DFT results

| Formula | Space group | System | Functional | Remark | Result |
|---|---|---|---|---|---|
| chalcopyrite CGSe | - | hole-type charge carriers | HSE06 + spin-orbit coupling | - | Seebeck coefficient at 300 K and a carrier concentration of 1e+18 cm⁻³ 453 uV/K; Seebeck coefficient at 300 K and a carrier concentration of 1e+19 cm⁻³ 270 uV/K; Seebeck coefficient at 300 K and a carrier concentration of 1e+20 cm⁻³ 133 uV/K; Seebeck coefficient at 300 K and a carrier concentration of 1e+21 cm⁻³ 54 uV/K |
| SrMg₅Bi₄ | P3̄m1 | hole-type charge carriers | HSE06 + spin-orbit coupling | - | Seebeck coefficient at 300 K and a carrier concentration of 1e+19 cm⁻³ 36 uV/K; Seebeck coefficient at 300 K and a carrier concentration of 1e+20 cm⁻³ 69 uV/K |
| indium orthoniobate | C2/m | hole-type charge carriers | HSE06 + spin-orbit coupling | - | Seebeck coefficient at 300 K and a carrier concentration of 1e+18 cm⁻³ 697 uV/K; Seebeck coefficient at 300 K and a carrier concentration of 1e+19 cm⁻³ 498 uV/K; Seebeck coefficient at 300 K and a carrier concentration of 1e+20 cm⁻³ 301 uV/K; Seebeck coefficient at 300 K and a carrier concentration of 1e+21 cm⁻³ 112 uV/K |
| gallium monotelluride | R3m | hole-type charge carriers | HSE06 + spin-orbit coupling | - | Seebeck coefficient at 300 K and a carrier concentration of 1e+18 cm⁻³ 348 uV/K; Seebeck coefficient at 300 K and a carrier concentration of 1e+19 cm⁻³ 167 uV/K; Seebeck coefficient at 300 K and a carrier concentration of 1e+20 cm⁻³ 53 uV/K |
| La₃WN₅ | I4/mcm | hole-type charge carriers | HSE06 + spin-orbit coupling | - | Seebeck coefficient at 300 K and a carrier concentration of 1e+18 cm⁻³ 653 uV/K; Seebeck coefficient at 300 K and a carrier concentration of 1e+19 cm⁻³ 455 uV/K; Seebeck coefficient at 300 K and a carrier concentration of 1e+20 cm⁻³ 266 uV/K; Seebeck coefficient at 300 K and a carrier concentration of 1e+21 cm⁻³ 99 uV/K |
| CaCuN | P4₂/mmc | CB electrons | r2SCAN + spin-orbit coupling | The undoped crystal's own electrons and holes change the coefficient by 10 μV/K or more up to 10¹⁹ per cm³ at 600 K and up to 10²⁰ at 900 K, and the second set's often at heavier doping and lower temperature too. Those values hang on the gap, and on giving electrons and holes the same relaxation time. r2SCAN usually makes a gap too narrow. HSE06 gives these bands a gap of 1.36 eV | Seebeck coefficient at 300 K and a carrier concentration of 1e+18 cm⁻³ -434 uV/K; Seebeck coefficient at 300 K and a carrier concentration of 1e+19 cm⁻³ -281 uV/K; Seebeck coefficient at 300 K and a carrier concentration of 1e+20 cm⁻³ -150 uV/K; Seebeck coefficient at 300 K and a carrier concentration of 1e+21 cm⁻³ -27 uV/K |
| ZnRe2O8 | P-3m1 | holes | r2SCAN + spin-orbit coupling | - | Seebeck coefficient at 300 K and a carrier concentration of 1e+18 cm⁻³ 758 uV/K; Seebeck coefficient at 300 K and a carrier concentration of 1e+19 cm⁻³ 560 uV/K; Seebeck coefficient at 300 K and a carrier concentration of 1e+20 cm⁻³ 364 uV/K; Seebeck coefficient at 300 K and a carrier concentration of 1e+21 cm⁻³ 181 uV/K |
| WSeS | P-3m1 | electrons | r2SCAN + spin-orbit coupling | The undoped crystal's own electrons and holes change the coefficient by 10 μV/K or more up to 10¹⁹ per cm³ at 900 K, and the second set's often at heavier doping and lower temperature too. Those values hang on the gap, and on giving electrons and holes the same relaxation time. r2SCAN usually makes a gap too narrow. HSE06 gives these bands a gap of 0.96 eV | Seebeck coefficient at 300 K and a carrier concentration of 1e+18 cm⁻³ -503 uV/K; Seebeck coefficient at 300 K and a carrier concentration of 1e+19 cm⁻³ -305 uV/K; Seebeck coefficient at 300 K and a carrier concentration of 1e+20 cm⁻³ -115 uV/K; Seebeck coefficient at 300 K and a carrier concentration of 1e+21 cm⁻³ -40 uV/K |
| monoclinic potassium hexachlorotellurate(IV) | - | CB electrons | r2SCAN + spin-orbit coupling | - | Seebeck coefficient at 300 K and a carrier concentration of 1e+18 cm⁻³ -564 uV/K; Seebeck coefficient at 300 K and a carrier concentration of 1e+19 cm⁻³ -369 uV/K; Seebeck coefficient at 300 K and a carrier concentration of 1e+20 cm⁻³ -196 uV/K; Seebeck coefficient at 300 K and a carrier concentration of 1e+21 cm⁻³ -66 uV/K |
| ZnSnF₄ | P1̄ | hole-type charge carriers | HSE06 + spin-orbit coupling | - | Seebeck coefficient at 300 K and a carrier concentration of 1e+18 cm⁻³ 619 uV/K; Seebeck coefficient at 300 K and a carrier concentration of 1e+19 cm⁻³ 421 uV/K; Seebeck coefficient at 300 K and a carrier concentration of 1e+20 cm⁻³ 226 uV/K; Seebeck coefficient at 300 K and a carrier concentration of 1e+21 cm⁻³ 57 uV/K |
| dibarium germanate | P2₁/c | CB electrons | r2SCAN + spin-orbit coupling | - | Seebeck coefficient at 300 K and a carrier concentration of 1e+18 cm⁻³ -380 uV/K; Seebeck coefficient at 300 K and a carrier concentration of 1e+19 cm⁻³ -192 uV/K; Seebeck coefficient at 300 K and a carrier concentration of 1e+20 cm⁻³ -58 uV/K |
| Sr₃B₂S₆ | C2/c | CB electrons | HSE06 + spin-orbit coupling | - | Seebeck coefficient at 300 K and a carrier concentration of 1e+18 cm⁻³ -631 uV/K; Seebeck coefficient at 300 K and a carrier concentration of 1e+19 cm⁻³ -434 uV/K; Seebeck coefficient at 300 K and a carrier concentration of 1e+20 cm⁻³ -243 uV/K; Seebeck coefficient at 300 K and a carrier concentration of 1e+21 cm⁻³ -78 uV/K |
| CaAs₂ | P2₁/m | hole-type charge carriers | r2SCAN + spin-orbit coupling | The undoped crystal's own electrons and holes change the coefficient by 10 μV/K or more up to 10¹⁹ per cm³ at 300 K, up to 10¹⁹ at 600 K and up to 10²⁰ at 900 K, and the second set's often at heavier doping and lower temperature too. Those values, of which some even have their sign reversed, hang on the overlap, and on giving electrons and holes the same relaxation time. r2SCAN can close a real gap | Seebeck coefficient at 300 K and a carrier concentration of 1e+20 cm⁻³ 43 uV/K; Seebeck coefficient at 300 K and a carrier concentration of 1e+21 cm⁻³ 37 uV/K |
| SrB₂C₂ | I4/mcm | CB electrons | HSE06 + spin-orbit coupling | - | Seebeck coefficient at 300 K and a carrier concentration of 1e+18 cm⁻³ -509 uV/K; Seebeck coefficient at 300 K and a carrier concentration of 1e+19 cm⁻³ -312 uV/K; Seebeck coefficient at 300 K and a carrier concentration of 1e+20 cm⁻³ -129 uV/K; Seebeck coefficient at 300 K and a carrier concentration of 1e+21 cm⁻³ -34 uV/K |
| 4H-cadmium dibromide | - | CB electrons | HSE06 + spin-orbit coupling | - | Seebeck coefficient at 300 K and a carrier concentration of 1e+18 cm⁻³ -330 uV/K; Seebeck coefficient at 300 K and a carrier concentration of 1e+19 cm⁻³ -148 uV/K; Seebeck coefficient at 300 K and a carrier concentration of 1e+20 cm⁻³ -43 uV/K |
| alpha-sodium disulphide | - | hole-type charge carriers | r2SCAN + spin-orbit coupling | The undoped crystal's own electrons and holes change the coefficient by 10 μV/K or more up to 10¹⁸ per cm³ at 900 K, and the second set's often at heavier doping and lower temperature too. Those values hang on the gap, and on giving electrons and holes the same relaxation time. r2SCAN usually makes a gap too narrow. HSE06 gives these bands a gap of 1.89 eV | Seebeck coefficient at 300 K and a carrier concentration of 1e+18 cm⁻³ 573 uV/K; Seebeck coefficient at 300 K and a carrier concentration of 1e+19 cm⁻³ 378 uV/K; Seebeck coefficient at 300 K and a carrier concentration of 1e+20 cm⁻³ 203 uV/K; Seebeck coefficient at 300 K and a carrier concentration of 1e+21 cm⁻³ 76 uV/K |